Calculated properties

Compound & Method & Remark & Insulator density [g/cm³] & Insulator's optical permittivity \\
\hline
amorphous Si0.6La0.4O1.8 on monolayer MoS2 & r2SCAN & a learned potential made the glass; this method failed its lab check & 4.076 & 2.962 \\